HSE06 predicts that dimolybdenum boride in P-31m, trigonal has a volume of the conventional unit cell of 115.5 Å³ and a number of atoms in the cell of 9.
PET-OMat-S (machine-learned potential) predicts that Sc3N2 in P-3m1, trigonal has a unit-cell volume of 71.34 Å³ and a number of atoms in the cell of 5.
r2SCAN predicts that CaZnSn in P6_3/mmc, hexagonal has a unit-cell volume (Z = 2) of 150.5 Å³.
MACE-MPA-0 (machine-learned potential) predicts that TaNbO5 in P-1, triclinic has a volume of the unit cell of 176.5 Å³ and a number of formula units Z of 2.
LDA predicts that MnNiSSe in Pmc2_1, orthorhombic has a unit cell volume (Z = 2) of 132.0 Å³ and a volume per atom of 16.50 Å³.
r2SCAN gives thallium hexachlorostannate in Fm-3m, cubic a unit cell volume (Z = 4) of 1006 Å³.
HISS gives Y2RuNiGe4 in Amm2, orthorhombic a conventional cell volume of 289.5 Å³ and a number of atoms in the cell of 16.
r2SCAN+D3(BJ) gives HfTaTeSSe2 in C2/m, monoclinic a unit-cell volume (24 atoms) of 588.9 Å³.
r2SCAN+D3 gives layered perovskite Sr2RuO4 in I4/mmm a unit cell volume (14 atoms) of 190.3 Å³.
PET-MAD-S 1.6 (machine-learned potential) gives Mg2GeSnN4 in Pc a unit cell volume of 205.7 Å³ and a number of formula units Z of 2.
vdW-DF2 gives CdZn2WAs4 in I-42m, tetragonal a cell volume V of 435.8 Å³ and a number of formula units Z of 2.
MACE-MPA-0 (machine-learned potential) gives Cd2ZnSe3 in Cc, monoclinic a unit cell volume of 669.0 Å³, a number of formula units Z of 4 and a volume per atom of 27.87 Å³.
r2SCAN gives mercury(I) tungstate in C2/c, monoclinic a conventional cell volume (28 atoms) of 458.9 Å³.
r2SCAN predicts that AgCuAl4 in R-3m, rhombohedral has a unit-cell volume (hexagonal axes) of 307.0 Å³ and a number of atoms in the cell of 18.
PBEsol predicts that Ta2VNi6Zn3 in Cmmm, orthorhombic has a cell volume V (24 atoms) of 294.6 Å³.
rev-vdW-DF2 predicts that Lu2O2ICl in P4/nmm, tetragonal has a cell volume V of 232.6 Å³ and a number of atoms in the cell of 12.
r2SCAN gives CaMg3Rh4N4 in I-42m, tetragonal a unit cell volume (Z = 2) of 332.7 Å³.
TM predicts that Ca2CdH6 in Fm-3m, cubic has a volume of the unit cell of 393.6 Å³ and a number of formula units Z of 4.
r2SCAN+U predicts that Rb2Tl2V2O7 in P-3m1 has a unit-cell volume (13 atoms) of 244.1 Å³ and a volume per atom of 18.78 Å³.
r2SCAN gives Mn3Ni12Ag in P4/mmm, tetragonal a unit cell volume (Z = 1) of 182.6 Å³.
SevenNet-l3i5 (machine-learned potential) predicts that Sc2Ga2SbN5 in I-4m2, tetragonal has a cell volume V of 281.3 Å³ and a number of formula units Z of 2.
r2SCAN+rVV10 predicts that Cs2KGaI4 in P2/m has a cell volume (8 atoms) of 375.4 Å³ and a volume per atom of 46.92 Å³.
r2SCAN predicts that Sc4Mo2Zn3C3 in C2/c, monoclinic has a volume of the unit cell (48 atoms) of 734.9 Å³ and a volume per atom of 15.31 Å³.
MACE-MPA-0 (machine-learned potential) predicts that Y2ScAlN4 in R-3m, rhombohedral has a cell volume V (hexagonal axes) of 295.3 Å³ and a number of formula units Z of 3.
PBE gives Lu3TaO7 in Cmcm a conventional cell volume of 555.3 Å³ and a number of atoms in the cell of 44.
r2SCAN gives CaZrSiF2 in P3m1, trigonal a volume of the unit cell (5 atoms) of 86.60 Å³.
PBEsol predicts that Ta2NbCo9 in P-3m1, trigonal has a volume of the conventional unit cell of 138.3 Å³ and a number of formula units Z of 1.
r2SCAN gives Mg2ScRuO6 in P1, triclinic a unit cell volume (20 atoms) of 214.6 Å³.
PBEsol predicts that Hf36CuSn18P17 in P-3m1, trigonal has a volume of the unit cell (72 atoms) of 1439 Å³ and a volume per atom of 19.99 Å³.
PET-MAD-S 1.6+D3(BJ) (machine-learned potential) gives zirconium oxide in C2/m, monoclinic a conventional cell volume (Z = 8) of 354.1 Å³ and a volume per atom of 14.75 Å³.
r2SCAN gives LaCuO2 in C2/m, monoclinic a unit cell volume of 144.6 Å³ and a number of atoms in the cell of 8.
r2SCAN+rVV10 predicts that CaY2O4 in Fd-3m has a unit cell volume (56 atoms) of 878.1 Å³.